Computed values

crystal	symmetry	case	theory	remark	result
tritin octafluoride (Sn₃F₈)	No. 14	Cl_F, on the 4e position, fractional coordinates 0.31, 0.04, 0.14	r2SCAN+rVV10 with HSE06 band edges	further charges may be stable	zero-phonon transition energy for electron capture by the q = +1 defect 3.21 eV; Franck-Condon shift dFC for capture of an electron by a center of charge +1 1.27 eV; average phonon energy for electron capture in charge state +1 48 meV; S (Huang–Rhys, lower bound) for e⁻ capture at q = +1 26.6; classical electron capture barrier for charge state +1 0.74 eV; PL peak position for radiative electron capture by the +1 charge state 1.94 eV
scandium oxychloride (ScOCl)	No. 59	Se_Cl	r2SCAN+rVV10 with HSE06 band edges	further charges may be stable	zero-phonon transition energy for electron capture by the q = 0 defect 3.00 eV; Franck-Condon shift dFC for capture of an electron by a center of charge 0 0.84 eV; average phonon energy for electron capture in charge state 0 43 meV; S (Huang–Rhys, lower bound) for e⁻ capture at q = 0 19.4; PL peak position for radiative electron capture by the 0 charge state 2.17 eV